SrPd<sub>2</sub>Cd<sub>9</sub> [I4<sub>1</sub>/amd] | r2SCAN meta-GGA | energy of formation -0.3 eV per atom
C<sub>15</sub>H<sub>19</sub>NO<sub>4</sub>S [P2<sub>1</sub>] | r2SCAN+rVV10 | quadrupole coupling size (S) 46.1 MHz | highest NQR line (S) 24.2 MHz
TiTcFeSb [F-43m] | r2SCAN meta-GGA | energy above hull 109 meV/atom | cohesive energy 4.78 eV/atom | density 9.22 g/cm³ | formation energy with spin-orbit coupling -0.232 eV/atom
Tm<sub>3</sub>B<sub>5</sub>O<sub>12</sub> [Pmna], N-for-O substitution (NO), 4g site at (0.25, 0.34, 0.25) | r2SCAN with HSE06 band edges (remark: further charges may be stable) | zero phonon line (electron capture at charge 0) 5.13 eV | relaxation energy (electron capture at charge 0) 1.13 eV | mean phonon energy (electron capture at charge 0) 103 meV | lower bound on the Huang Rhys factor (electron capture at charge 0) 10.9 | classical barrier to nonradiative capture (electron capture at charge 0) 3.53 eV | emission peak if radiative (electron capture at charge 0) 4.00 eV
C<sub>3</sub>H<sub>10</sub>Cl<sub>2</sub>N<sub>2</sub>O<sub>4</sub> [P-1] | r2SCAN+rVV10 | bulk over shear modulus 2.17 | longitudinal sound speed 3.97 km/s | transverse sound speed 2.12 km/s | mean sound speed 2.37 km/s | Debye temperature 335 K | minimum lattice thermal conductivity 1.0 W/(m K)
SrAl<sub>2</sub>TeO<sub>6</sub> [C2/c] | HSE06 hybrid DFT | calculated band gap 4.7 eV
Mn<sub>4</sub>AuGeN<sub>2</sub> [P-6m2] | r2SCAN meta-GGA | electrons per atom (filled shells, Ge 4p) 2.9 | band centre from the Fermi level (filled shells, Ge 4p) -4.09 eV | electrons per atom (filled shells, N 2p) 4.4 | band centre from the Fermi level (filled shells, N 2p) -5.34 eV
C<sub>3</sub>Si<sub>5</sub> [Pmm2] | GGA-PBEsol | density of states within about 0.2 eV of the Fermi level 0.257 states/eV per atom
Mn2Co2IrPtAl2 [P-4m2] | r2SCAN meta-GGA | net moment 1.2 μB per atom
Al<sub>4</sub>P<sub>3</sub>Bi [R3m] | HSE06 hybrid DFT | calculated band gap 0.0 eV
Sc<sub>6</sub>Al<sub>2</sub>N [Fm-3m] | r2SCAN meta-GGA | absorption of a small sphere in water (400 to 700 nm) 21 μm²/μm³ | absorption of a small sphere in water (700 to 1350 nm) 4.9 μm²/μm³
VPt3S3Se5 [Cm] | rVV10 | calculated band gap 0.0 eV